Calculated properties

- sodium manganese chloride (Na<sub>2</sub>Mn<sub>5</sub>Cl<sub>12</sub>) (space group Pm, No. 6): r²SCAN+U+rVV10 energy of formation -1.71 eV per atom